IrO2(110) on a hexagonal BN(0001) substrate; r2SCAN+rVV10 (remark: this method failed a lab check: work of separation); ideal work of separation (W_sep): 0.596 J/m2
V3B2(100) on a cubic GeTe(100) substrate; r2SCAN+rVV10 (remark: this method failed a lab check: work of separation); ideal work of separation (W_sep): 3.64 J/m2
Fm-3m Cu(111) on P63/mmc Sr(0001); r2SCAN+rVV10; ideal work of separation (W_sep): 2.05 J/m2; minimum distance across the interface d_min: 2.77 Å; work function of Cu minus that of Sr: 2.24 eV
Ir(111) on tugarinovite-structured WO2(100); r2SCAN+rVV10 (remark: this method failed its lab check); separation work: 2.18 J/m2; Wad (capped at 2γ_metal): 2.18 J/m2; Young–Dupré contact angle: 105 degrees
Re(0001) on Ta2B(101) (CuAl2 structure); r2SCAN+rVV10; separation work: 5.32 J/m2; Wad (capped at 2γ_metal): 5.32 J/m2; Young–Dupré contact angle: 49 degrees; interfacial distance: 1.93 Å
SrCaGe(001) on a hexagonal CdS(0001)A substrate; r2SCAN+rVV10; ideal work of separation (W_sep): 1.42 J/m2; minimum distance across the interface d_min: 2.46 Å; interface dipole potential step ΔV: -1.98 eV
Sn(100) on a MoB2(10-14) substrate, coincidence cell 2; r2SCAN+rVV10; ideal work of separation (W_sep): 1.83 J/m2; minimum distance across the interface d_min: 2.41 Å; work function of Sn minus that of MoB2: -0.716 eV
Ti2AlC(0001) on a TaSi2(0001) substrate; r2SCAN+rVV10; ideal work of separation (W_sep): 4.86 J/m2; minimum distance across the interface d_min: 2.49 Å; work function of Ti2AlC minus that of TaSi2: 0.46 eV
TiN(100) on a PbZrO3(011) substrate, coincidence cell 2; r2SCAN+rVV10 (remark: this method failed a lab check: work of separation); ideal work of separation (W_sep): 1.22 J/m2
Rh2S3(100) on a ZnAl2Te4(100) substrate; r2SCAN+rVV10; ideal work of separation (W_sep): 0.46 J/m2; minimum distance across the interface d_min: 2.63 Å; interface dipole potential step ΔV: 0.87 eV
Au(110) on a PbO(100) substrate, coincidence cell 2; r2SCAN+rVV10 (remark: this method failed a lab check: work of separation); ideal work of separation (W_sep): 0.791 J/m2
Ca4As2O(101) on a BaTe3(100) substrate; r2SCAN+rVV10; ideal work of separation (W_sep): 1.08 J/m2; minimum distance across the interface d_min: 2.64 Å; interface dipole potential step ΔV: -1.91 eV
Pnma GeSe(100) on Pmn21 Cu3AsS4(010); r2SCAN+rVV10; ideal work of separation (W_sep): 0.35 J/m2; minimum distance across the interface d_min: 2.47 Å; interface dipole potential step ΔV: -0.24 eV
F-43m BN(100) on Pnna GeAsSe(001); r2SCAN+rVV10; ideal work of separation (W_sep): 0.370 J/m2; minimum distance across the interface d_min: 2.61 Å; interface dipole potential step ΔV: 0.900 eV
tetragonal PbTiO3(100) on a RbGeI3(110) substrate; r2SCAN+rVV10; ideal work of separation (W_sep): 0.227 J/m2; minimum distance across the interface d_min: 3.04 Å; interface dipole potential step ΔV: 0.277 eV
Im-3m Fe(110) on Fm-3m BaF2(110); r2SCAN+rVV10 (remark: this method failed a lab check: work of separation); ideal work of separation (W_sep): 0.40 J/m2
C2/c Li3TaO4(001) on I-42m Cu2CdSiTe4(001); r2SCAN+rVV10; ideal work of separation (W_sep): 0.585 J/m2; minimum distance across the interface d_min: 1.95 Å; interface dipole potential step ΔV: -0.418 eV
TiS3(001) on a LaCuOSe(102) substrate; r2SCAN+rVV10; ideal work of separation (W_sep): 0.585 J/m2; minimum distance across the interface d_min: 2.38 Å; interface dipole potential step ΔV: 0.973 eV
InN(10-10) on a PdS2(001) substrate, coincidence cell 2; r2SCAN+rVV10; ideal work of separation (W_sep): 0.728 J/m2; minimum distance across the interface d_min: 1.68 Å; interface dipole potential step ΔV: -0.499 eV
Cu2GeTe3(101) on a Ge4As2Te7(0001) substrate; r2SCAN+rVV10 (remark: this method failed a lab check: work of separation); ideal work of separation (W_sep): 0.53 J/m2
Cu(001) on rock salt-structured KBr(110); r2SCAN+rVV10 (remark: this method failed a lab check: a work of adhesion's change between two substrates); separation work: 0.50 J/m2; Wad (capped at 2γ_metal): 0.50 J/m2; Young–Dupré contact angle: 139 degrees
ScB12(100) on a RbI(100) substrate; r2SCAN+rVV10 (remark: this method failed a lab check: work of separation); ideal work of separation (W_sep): 0.598 J/m2
TaNi3(100) on a ZnV2O6(001) substrate; r2SCAN+rVV10 (remark: this method failed a lab check: work of separation); ideal work of separation (W_sep): 1.85 J/m2
Ba3V2O8(0001) on a CaF2(111) substrate; r2SCAN+rVV10; ideal work of separation (W_sep): 0.36 J/m2; minimum distance across the interface d_min: 2.46 Å; interface dipole potential step ΔV: -1.50 eV
F-43m ScNiBi(110) on F-43m AlP(110); r2SCAN+rVV10; ideal work of separation (W_sep): 1.42 J/m2; minimum distance across the interface d_min: 2.28 Å; interface dipole potential step ΔV: -0.76 eV
F-43m HoNiSb(110) on Pnma PrScO3(100); r2SCAN+rVV10; ideal work of separation (W_sep): 1.27 J/m2; minimum distance across the interface d_min: 2.04 Å; interface dipole potential step ΔV: 0.46 eV
TaSi2(10-11) on a W2C(010) substrate; r2SCAN+rVV10; ideal work of separation (W_sep): 4.35 J/m2; minimum distance across the interface d_min: 1.96 Å; work function of TaSi2 minus that of W2C: -0.11 eV
Bi2SiO5(110) on a Cu3TaS4(110) substrate; r2SCAN+rVV10; ideal work of separation (W_sep): 1.08 J/m2; minimum distance across the interface d_min: 1.91 Å; interface dipole potential step ΔV: -0.58 eV
TiS2(0001) on a SnO2(101) substrate; r2SCAN+rVV10; ideal work of separation (W_sep): 0.400 J/m2; minimum distance across the interface d_min: 2.89 Å; interface dipole potential step ΔV: -0.511 eV
BeSe(100) on a MgS(100) substrate; r2SCAN+rVV10; ideal work of separation (W_sep): 1.00 J/m2; minimum distance across the interface d_min: 2.10 Å; interface dipole potential step ΔV: 1.11 eV
La2Hf2O7(110) on a GaP(110) substrate; r2SCAN+rVV10; ideal work of separation (W_sep): 0.906 J/m2; minimum distance across the interface d_min: 1.91 Å; interface dipole potential step ΔV: -1.69 eV
Fm-3m NaCl(100) on Fm-3m K2Te(110); r2SCAN+rVV10; ideal work of separation (W_sep): 0.268 J/m2; minimum distance across the interface d_min: 3.13 Å; interface dipole potential step ΔV: -0.123 eV